{"compound": "monoclinic As2 N2 Th3", "space_group": "C2/m", "method": "r2SCAN + SOC", "E_g (r2SCAN+SOC) [eV]": 0.78}
{"compound": "triclinic Au2 K2 S4 Sn1", "space_group": "P-1", "method": "r2SCAN + SOC", "E_g (r2SCAN+SOC) [eV]": 1.97, "measured": "band gap 2.75 eV (triclinic)"}